Computed values

With DFT-r2SCAN, we obtain for BeZnGe$_2$N$_4$ (Ama2, orthorhombic) a unit-cell volume of 331.1 Å³ and a number of formula units Z of 4.

Calculations on Ta3Rh (Pm-3n) with DFT-r2SCAN yield a unit-cell volume (Z = 2) of 136.1 Å³.

With DFT-HSE06, we obtain for Na2InGaSe4 (P2/m) a unit-cell volume (16 atoms) of 391.4 Å³ and a volume per atom of 24.46 Å³.

With DFT (LDA), we obtain for GaGe (F-43m) a unit-cell volume (8 atoms) of 181.4 Å³ and a volume per atom of 22.68 Å³.

With PET-MAD-S 1.6 (machine-learned potential), we obtain for In$_4$AsP$_3$ (P-43m, cubic) a unit-cell volume (8 atoms) of 211.1 Å³.

Calculations on Ge$_3$As$_4$ (P-43m, cubic) with r²SCAN+rVV10 yield a unit-cell volume (Z = 1) of 160.5 Å³ and a volume per atom of 22.93 Å³.

With DFT-PBEsol, we obtain for Cr4Ru (I4/m) a unit-cell volume (Z = 2) of 116.5 Å³.

Calculations on CaBeSi2N4 (I-4) with DFT-r2SCAN yield a unit-cell volume (16 atoms) of 165.3 Å³ and a volume per atom of 10.33 Å³.

With MS2, we obtain for Sc$_2$GaAlO$_6$ (R3, rhombohedral) a unit-cell volume (hexagonal axes) of 311.8 Å³, a number of formula units Z of 3 and a volume per atom of 10.39 Å³.

With EAM (force field), we obtain for CuAg (Fd-3m, cubic) a unit-cell volume of 478.3 Å³ and a number of formula units Z of 16.

With DFT-r2SCAN, we obtain for KCu$_4$Se$_4$ (P-3m1, trigonal) a unit-cell volume of 186.9 Å³ and a number of atoms in the cell of 9.

With DFT-r2SCAN, we obtain for Sc2CrH6 (Fm-3m) a unit-cell volume of 279.7 Å³ and a number of formula units Z of 4.

Calculations on SrBi2NbO6 (R3) with SCAN yield a unit-cell volume (hexagonal axes) of 458.5 Å³ and a number of atoms in the cell of 30.

Calculations on ZnSnN$_2$ (Pm, monoclinic) with PET-OMat-S (machine-learned potential) yield a unit-cell volume (Z = 4) of 224.1 Å³.

Calculations on CuAlPN$_3$ (C222$_1$, orthorhombic) with r²SCANh yield a unit-cell volume of 234.2 Å³ and a number of atoms in the cell of 24.

Calculations on cubic Laves phase LuIr$_2$ with r²SCAN0 yield a unit-cell volume of 410.2 Å³, a number of formula units Z of 8 and a volume per atom of 17.09 Å³.

With DFT-r2SCAN, we obtain for SrPd$_6$SiAs$_3$ (P-6m2, hexagonal) a unit-cell volume (Z = 1) of 184.7 Å³.

With DFT (LDA), we obtain for In$_3$GaTe$_2$SeS (Cm, monoclinic) a unit-cell volume of 480.9 Å³, a number of formula units Z of 2 and a volume per atom of 30.06 Å³.

Calculations on Ga6AsSb5 (Pmm2) with DFT-r2SCAN yield a unit-cell volume (Z = 1) of 333.0 Å³ and a volume per atom of 27.75 Å³.

With DFT-r2SCAN, we obtain for Hf$_2$SC MAX phase a unit-cell volume of 118.2 Å³ and a number of atoms in the cell of 8.

Calculations on W6MoRh (Cmmm) with PET-MAD-S 1.6 (machine-learned potential) yield a unit-cell volume of 249.4 Å³ and a number of formula units Z of 2.

With r²SCAN+rVV10, we obtain for Cs$_2$PtP$_2$ (Cmcm, orthorhombic) a unit-cell volume of 623.4 Å³ and a number of formula units Z of 4.

With PET-OMAD-S (machine-learned potential), we obtain for Li2AuZnCd4 (R3m) a unit-cell volume (hexagonal axes, Z = 3) of 417.4 Å³.

With r²SCAN+U, we obtain for NiMnO2 (R-3m) a unit-cell volume (hexagonal axes) of 119.6 Å³ and a number of atoms in the cell of 12.

Calculations on fcc Co with DFT-r2SCAN yield a unit-cell volume of 43.33 Å³, a number of atoms in the cell of 4 and a volume per atom of 10.83 Å³.

With DFT-r2SCAN, we obtain for Er$_3$Co$_2$Ge$_4$ (C2/m, monoclinic) a unit-cell volume of 327.6 Å³ and a number of atoms in the cell of 18.

With DFT-r2SCAN, we obtain for HgIn$_2$Te$_4$ (I-42m, tetragonal) a unit-cell volume (Z = 2) of 504.1 Å³.

Calculations on Nd2O2(SO4) (C2/c) with r²SCAN+rVV10 yield a unit-cell volume of 463.0 Å³ and a number of atoms in the cell of 36.

Calculations on TaNbO4 (P21/c) with PET-OMat-S (machine-learned potential) yield a unit-cell volume (12 atoms) of 145.9 Å³ and a volume per atom of 12.16 Å³.

Calculations on SiI4 (Pa-3) with revPBE+D3 yield a unit-cell volume (Z = 8) of 1585 Å³.

Calculations on fcc Ar (Fm-3m) with r²SCAN+rVV10 yield a unit-cell volume (4 atoms) of 139.4 Å³.

With DFT-r2SCAN, we obtain for Na$_2$MoO$_4$ (Fd-3m, cubic) a unit-cell volume (56 atoms) of 745.5 Å³.